* Ti [Im3̄m]: PBEsol+SOC unit cell volume (2 atoms) 33.02 Å³